First-principles data

| Crystal | Space group | Method | Remark | Result |
|---|---|---|---|---|
| Sn2SiGeO8 | I-4, tetragonal | SevenNet-0+D3(BJ) (machine-learned potential) | - | unit-cell volume 246.5 Å³; number of atoms in the cell 24; volume per atom 10.27 Å³ |
| InAl2N2As | I-4m2, tetragonal | GGA-PBEsol | - | unit cell volume (12 atoms) 187.4 Å³ |
| Nb2Sn2S5Se3 | Cm, monoclinic | LDA | - | volume of the unit cell 529.8 Å³; number of formula units Z 2 |
| Li13(PNO3)(PO4)3 | Pm, monoclinic | r2SCAN+rVV10 | - | volume of the conventional unit cell 312.8 Å³; number of atoms in the cell 33 |
| Hg2Al | Cmmm, orthorhombic | SCAN+rVV10 | doubtful: it relaxed to a cell whose proportions differ from the given one's by over 8% | volume of the unit cell 260.9 Å³; number of atoms in the cell 12 |
| Cs2CaH2F2 | I4/mmm, tetragonal | r²SCAN | - | cell volume V 316.5 Å³; number of formula units Z 2 |
| CGeSi4 | Imm2, orthorhombic | PET-MAD-S 1.6 (machine-learned potential) | - | unit-cell volume 200.3 Å³; number of atoms in the cell 12 |
| 10H-carborundum | P3m1, trigonal | r²SCAN | - | unit-cell volume 206.6 Å³; number of formula units Z 10; volume per atom 10.33 Å³ |